Simulation summary

According to r2SCAN with HSE06 band edges, H in an interstitial position (H_i) in BaMgO2 (space group Cmcm, No. 63) (in the growth that favours it most) has an E_form at the VBM (q = +1) of -1.58 eV, an E_form at the VBM (q = 0) of 2.82 eV and an E_form at the VBM (q = -1) of 5.47 eV. According to r2SCAN with HSE06 band edges, Ta in an interstitial position (Ta_i) in sinoite (disilicon dinitride oxide) (in the growth that favours it most) (remark: further charges may be stable) has an E_form at the VBM (q = +4) of -1.69 eV and an E_form at the VBM (q = -2) of 17.84 eV. According to r2SCAN with HSE06 band edges, Ge on B's site in LaB3O6 (space group C2/c) (site 8f at 0.23 0.43 0.08, in the growth that favours it most) has an E_form at the VBM (q = 0) of 2.37 eV, an E_form at the VBM (q = -1) of 5.13 eV, an E_form at the VBM (q = -2) of 11.54 eV and an E_form at the VBM (q = -3) of 17.46 eV. According to r2SCAN with HSE06 band edges, Mg substituting for Sc (Mg_Sc) in CaAgScS3 (space group P21/m, No. 11) (in the growth that favours it most) (remark: further charges may be stable) has an E_form at the VBM (q = -1) of 0.48 eV. According to r2SCAN+rVV10 with HSE06 band edges, Ca vacancy in Ca5Sn2As6 (space group Pbam) (site 4g at 0.13 0.57 0, in the growth that favours it most) has an E_form at the VBM (q = +2) of 1.94 eV, an E_form at the VBM (q = 0) of 1.71 eV, an E_form at the VBM (q = -1) of 1.73 eV and an E_form at the VBM (q = -2) of 1.78 eV. According to r2SCAN with HSE06 band edges, a native Y interstitial (Y_i) in cubic yttrium sesquioxide (space group Ia-3, No. 206) (in the growth that favours it most) has an E_form at the VBM (q = +3) of -8.62 eV. At the r2SCAN+rVV10 with HSE06 band edges level, La substituting for Sr (La_Sr) in Sr3Al2As4 (space group C2/c, No. 15) (site 4e at 0 0.1 0.25, in the growth that favours it most) shows an E_form at the VBM (q = +1) of -0.42 eV, an E_form at the VBM (q = -1) of 3.07 eV and an E_form at the VBM (q = -2) of 5.15 eV. At the r2SCAN with HSE06 band edges level, antisite Mg on the In sublattice (Mg_In) in CuMg2InS4 (space group I-42m, No. 121) (in the growth that favours it most) (remark: further charges may be stable) shows an E_form at the VBM (q = 0) of 1.00 eV and an E_form at the VBM (q = -1) of 1.65 eV. According to r2SCAN with HSE06 band edges, C substituting for P (C_P) in CuAl3P2Se2 (space group P-4m2, No. 115) (in the growth that favours it most) has an E_form at the VBM (q = 0) of 1.97 eV and an E_form at the VBM (q = -1) of 2.15 eV. According to r2SCAN with HSE06 band edges, antisite S on the Br sublattice (S_Br) in BiCdS2Br (space group C2/m, No. 12) (in the growth that favours it most) has an E_form at the VBM (q = +3) of -1.04 eV, an E_form at the VBM (q = +1) of 0.73 eV and an E_form at the VBM (q = -1) of 2.03 eV. At the r2SCAN with HSE06 band edges level, H in an interstitial position (H_i) in SrCaZnP2 (space group Cmc21, No. 36) (in the growth that favours it most) shows an E_form at the VBM (q = +1) of 0.64 eV and an E_form at the VBM (q = -1) of 2.13 eV. According to r2SCAN with HSE06 band edges, Ho on Zn's site in Zn4Se3S (space group R3m) (site 3a at 0 0 0.74, in the growth that favours it most) has an E_form at the VBM (q = +1) of -0.41 eV, an E_form at the VBM (q = 0) of 2.04 eV and an E_form at the VBM (q = -1) of 4.98 eV. According to r2SCAN with HSE06 band edges, Al substituting for Mg (Al_Mg) in akimotoite (magnesium metasilicate) (space group R-3, No. 148) (in the growth that favours it most) (remark: further charges may be stable) has an E_form at the VBM (q = +1) of -3.81 eV and an E_form at the VBM (q = -1) of 12.12 eV. According to r2SCAN with HSE06 band edges, Al substituting for Sn (Al_Sn) in Sn7GeO16 (space group Immm, No. 71) (site 2a at 0 0 0, in the growth that favours it most) (remark: further charges may be stable) has an E_form at the VBM (q = +1) of 2.11 eV, an E_form at the VBM (q = 0) of 1.90 eV and an E_form at the VBM (q = -1) of 2.86 eV. According to r2SCAN with HSE06 band edges, Al substituting for Ge (Al_Ge) in MgGa2GeN4 (space group I-42m, No. 121) (in the growth that favours it most) (remark: further charges may be stable) has an E_form at the VBM (q = +1) of 2.33 eV, an E_form at the VBM (q = 0) of 1.78 eV and an E_form at the VBM (q = -1) of 2.55 eV. According to r2SCAN with HSE06 band edges, Pr substituting for Na (Pr_Na) in Na5Hf2F13 (space group C2/m, No. 12) (site 2a at 0 0 0, in the growth that favours it most) has an E_form at the VBM (q = +2) of -11.68 eV, an E_form at the VBM (q = +1) of -4.61 eV, an E_form at the VBM (q = 0) of 3.05 eV, an E_form at the VBM (q = -1) of 11.46 eV, an E_form at the VBM (q = -2) of 20.36 eV and an E_form at the VBM (q = -3) of 29.76 eV.